We ran AM05 on a neutral Sb-on-In antisite defect (SbIn) in InAgAu2Sb (P3m1) (30-site supercell, all Δμ = 0 relative to the elemental phases) (remark: doubtful: it includes the strain energy of another functional's geometry) and found that its formation energy is 0.3 eV.
When a neutral Ba vacancy in Ba8HfTi7O24 (I4mm) (site 8c at 0.25 0.25 0.25, Ba-rich) is calculated with r²SCAN, the formation energy is 9.2 eV.
When a neutral Te vacancy (VTe) in ZnCd7Te8 (F-43m) (Wyckoff position 16e at (0.87, 0.87, 0.87), Te-rich limit) is calculated with r²SCAN+rVV10, the formation energy is 2.7 eV.
We ran r²SCAN+U on a neutral Cr vacancy (VCr) in CrO2 (Pnma) (Cr-rich conditions) and found that its formation energy is 8.3 eV.